Computed values

Rh7Si6Zr4 in No. 229, temperature: 300 by PET-MAD, anharmonic (SCPH), static frequency at 300 K, on a structure that the potential relaxed and DFT didn't → static frequency of the lowest optical mode at Γ at 300 K by SCPH in a learned potential 65 cm⁻¹